Computed values

Compound  Symmetry  Method  Remark  Result
Cd$_{11}$Ce  #221  DFT-r2SCAN  -  magnetic moment 1.11 μB/formula unit
CuCeAsH  #129  DFT-r2SCAN  the magnetic order is undecided  net magnetisation 1.0 μB per formula unit
rhombohedral AlNdO$_{3}$  -  DFT-r2SCAN  4f moments left out  magnetic moment per formula unit 0.00 μB
Cu4VO4  P-1  r2SCAN+U  -  magnetic moment per formula unit 0.00 μB
Y2AgIn2  Pmc21  DFT-r2SCAN  -  magnetic moment 0.00 μB per formula unit
half-Heusler CoNbSb  -  DFT-PBE  -  magnetic moment 0.00 μB/formula unit
RuHg$_{6}$Ag$_{16}$LiSi$_{8}$O$_{32}$  #1  DFT-r2SCAN  the magnetic order is undecided  magnetic moment per formula unit 3.00 μB
CrGe$_{2}$  #139  DFT-r2SCAN  -  total magnetic moment 0.00 μB/formula unit
GdZnAl  P63/mmc  DFT-r2SCAN  -  net magnetic moment 7.60 μB per formula unit
UFe2Ge2  I4/mmm  DFT-PBEsol  doubtful  total spin moment per formula unit 0.88 μB
LaCu5Sn  Pnma  DFT-r2SCAN  -  magnetic moment per formula unit 0.00 μB
Ti$_{4}$BaO$_{9}$  #59  DFT-HSE06  -  net moment 0.00 μB/formula unit